Computed values

When a (101) slab of RhAuIn4 in P4/mmm, no. 123 (3.7 Å thick layer) is calculated with PBEsol+DMFT, the electronic heat capacity coefficient γ is 10.716 mJ/(mol K²).

When MoCrAsP3 in Cm is calculated with PBEsol+DMFT, the electronic heat capacity coefficient γ is 6.114 mJ/(mol K²).

When VRu2WN4 in P3m1, no. 156 is calculated with PBEsol+DMFT, the electronic heat capacity coefficient γ is 17.952 mJ/(mol K²).

We ran PBEsol+DMFT on Mn5Fe in Cmmm and found that its electronic heat capacity coefficient γ is 43.608 mJ/(mol K²).